compound & symmetry & system & functional & remark & result \\
\hline
TaRuCoGa & F-43m, no. 216 & - & GGA-PBEsol & - & density of states within about 0.4 eV of the Fermi level 0.599 states/eV per atom; spin polarisation near the Fermi level 39.29 %; largest spin moment on one atom 0.803 μB \\
Mg4Cd2STe5 & P3m1, no. 156 & - & optB88-vdW & - & density of states within about 0.4 eV of the Fermi level 0.180 states/eV per atom \\
AlB2-type zirconium diboride & P6/mmm, no. 191 & strained +6.75% in shear between [11-20] and [1-100] & DFT-LDA & without LO-TO splitting & highest zone-center phonon frequency 880 cm-1 \\
amorphous Te33.33O66.67 & - & Mo_Te center, mean over sites, Fermi level at the valence band's top, against bcc Mo and trigonal Te & r²SCAN & the same calculation in HSE06 failed its lab check; a learned potential made the glass & formation energy (charge +2) -5.97 eV; formation energy (charge +1) -4.09 eV; formation energy (charge 0) -2.35 eV; formation energy (charge -1) -0.02 eV \\
CuGaTeSe & Cc, no. 9 & - & HSE06 + SOC & - & undoped conductivity over relaxation time (best conducting, 900 K) 0.0017 ×10¹⁸ per Ω m s; undoped conductivity over relaxation time (second, 900 K) 0.0015 ×10¹⁸ per Ω m s; undoped conductivity over relaxation time (third, 900 K) 0.0014 ×10¹⁸ per Ω m s \\
RhCoAl2 & Fm-3m, no. 225 & - & WC & - & density of states within about 0.4 eV of the Fermi level 0.410 states/eV per atom \\
Co3Al4 & R-3m, no. 166 & - & r²SCAN & - & Curie temperature 463 K; mean field temperature 708 K; Curie Weiss temperature 666 K; magnon bandwidth 794 meV \\
indium gallium zinc oxide & R3m, no. 160 & Li_Zn center & r2SCAN with HSE06 band edges & - & emission width at 300 K (electron capture at charge 0) 0.56 eV \\